DFT results

crystal, symmetry, functional, spin magnetisation [T]
BaNi2Ir intermetallic, R-3m, r²SCAN with spin–orbit coupling, 0.11
Nb5W4Mn, P4/mmm, r²SCAN with spin–orbit coupling, 0.07